Computed values

r²SCAN+rVV10 run on SeS in P1, triclinic (remark: doubtful: it relaxed to a cell whose proportions differ from the given one's by over 8%) finished: unit cell volume (Z = 3) = 154.3 Å³